Calculated properties

- Ti7W6O30 (P3): MACE-MPA-0 (machine-learned potential) lowest zone-center optical phonon frequency (negative if imaginary) 31.53 cm⁻¹
- Te2SO7 (Pmn21), Cl_O, Wyckoff site 2a, (x, y, z) = (0, 0.71, 0.67), atomic chemical potentials minimizing the defect formation energy: r2SCAN+rVV10 with HSE06 band edges (remark: The perfect crystal gains by a distortion that a defect or a carrier set off in another calculation, so it is probably unstable at 0 K, and these numbers are for the undistorted form) ΔE_f(q = +1) with the Fermi energy at the VBM -0.90 eV, ΔE_f(q = 0) with the Fermi energy at the VBM 2.55 eV, ΔE_f(q = -1) with the Fermi energy at the VBM 4.65 eV
- TiTaNb2C2N2 (R-3m): DFT (r2SCAN) theoretical bandgap energy 0.0 eV
- Ti3Mo2Pt (P4/mmm), under 6 GPa: TM D(E) averaged from about 0.2 eV below to about 0.2 eV above E_F 0.975 states/eV per atom
- Ag3SbO4 (P-43n), +2% strain along [110], no Poisson relaxation: DFT-PBEsol lowest zone-center optical phonon frequency (negative if imaginary) 25.34 cm⁻¹
- Mg6Zn5Sn (Immm): DFT (r2SCAN) formation energy per atom -0.1 eV atom⁻¹
- Sr2CdAsP (Cmc21): r2SCAN+rVV10 shifted to the HSE06 gap long-wavelength index of refraction 2.90, ε_∞ 8.43, index of refraction n for 589 nm light 3.43, static electronic birefringence 0.056, 589 nm birefringence 0.108, direct absorption edge (α = 1 μm⁻¹) 1.66 eV
- K2Mn3Po4 (Ibam): r2SCANh energy gap at the r²SCANh level 2.27 eV, minimum direct gap minus fundamental gap from r2SCANh 0.07 eV
- WSe4At (P-1): r2SCAN+rVV10 convex hull distance ΔE_hull 33 meV/atom, density ρ 6.95 g cm⁻³, E_form (SOC) -0.256 eV atom⁻¹
- La–Ti–Ta–O glass (17.6 at.% La, 16.2 at.% Ti, 2.2 at.% Ta and 64.1 at.% O): r2SCAN with HSE06's shift (remark: a learned potential made the glass) theoretical optical band gap (Tauc) 4.58 eV, real part of the refractive index at 633 nm 2.164
- melilite-type Na2LiBe2F7: DFT (r2SCAN) band gap pressure coefficient 106 meV/GPa, theoretical band-gap deformation potential dE_g/d ln V -4.51 eV, theoretical direct-gap volume deformation potential a_V -5.14 eV, bulk modulus of elasticity 42.4 GPa
- CeYTe3 (Cmcm): r2SCAN+rVV10 shifted to the HSE06 gap long-wavelength index of refraction 3.00, ε_∞ 8.99, index of refraction n for 589 nm light 3.43, static electronic birefringence 0.141, 589 nm birefringence 0.094, direct absorption edge (α = 1 μm⁻¹) 1.26 eV